Simulation summary

Within DFT (r2SCAN), CoGaIrZr (#216) is found to have a volume per atom of 15 Å3/atom. Within DFT (PBEsol), Cu₂Mg₃Pb (#123) is found to have a volume per atom of 18 Å3/atom. monoclinic double perovskite HfLa₂MgO₆ (600 K) was studied in DFT (r2SCAN), where its frequency below which phonons contribute 50% of κL in 100 nm grains equals 58 cm⁻¹ and its frequency below which phonons contribute 90% of κL in 100 nm grains equals 266 cm⁻¹. InPd (#62) was studied in DFT (PBEsol), where its mass density equals 10.33 g/cm³, its average nearest-neighbor distance equals 2.739 angstrom, its cell parameter a equals 5.788 angstrom, its lattice parameter b equals 4.482 angstrom, its c lattice constant equals 5.481 angstrom and its mean In-site bond distance (CN = 6) equals 2.776 angstrom.